Simulation summary

With r²SCAN0, we obtain for K2HfF6 [P-3m1] a volume of 16 Å³/atom.
Calculations on Cs2CaMn2Te4 [C2/m] (+0.8% (010) biaxial strain) with DFT-PBEsol yield a calculated smallest direct gap of 1.196 eV.
Calculations on silicon(001) contacted by Rh2Si, with Au segregated at the interface with DFT-r2SCAN yield an interface energy of 0.41 J/m².
Calculations on Fe13O20 [P21/c] with r²SCAN+U yield a bulk modulus of 206 GPa.